Computed values

| Compound | Space group | Case | Theory | Electron work function [eV] |
|---|---|---|---|---|
| SrPt2GaGe | P4/nmm | (100) surface, 6.5 Å film | TM | 3.66 |
| ZrCoGa | P-62m | (10-10) surface, ending in Ga over Co | r2SCAN meta-GGA | 4.56 |
| Hf3Ru4In | Im-3m | (100) surface | r2SCAN meta-GGA | 3.80 |
| orthorhombic Rh$_{2}$Mo | Pnma | (1 0 0) surface | r2SCAN meta-GGA | 4.69 |
| rhombohedral Ni$_{4}$PdCo$_{2}$ | R3m | (11$\bar{2}$0) surface, 5.0 Å slab | r2SCAN meta-GGA | 4.44 |
| tetragonal Zn$_{2}$Fe | I4/mmm | (1 1 0) surface, 9.1 Å slab | r2SCAN meta-GGA | 4.36 |
| La3Ni3Ge2 | Cmcm | (001) surface, 7.9 Å film | DFT (PBEsol) | 3.47 |
| tetragonal Al$_{4}$NiRh$_{5}$ | P4/mmm | (1 1 0) surface, 4.2 Å slab | HSE06 hybrid DFT | 4.73 |
| Cu3Sn | Cmcm | (110) surface, ending in Cu over Cu, Sn, Cu and Cu | r2SCAN meta-GGA | 4.57 |
| Cu2FeSnS4 | P-42m | (110) surface, ending in FeSnS2 over S | r2SCAN meta-GGA | 5.41 |
| monoclinic AgSr$_{2}$ | C2/m | (0 0 1) surface, 7.5 Å slab | r2SCAN meta-GGA | 2.61 |
| ZrNi2Cu | I4/mmm | (100) surface, 5.7 Å film | r2SCAN meta-GGA | 3.96 |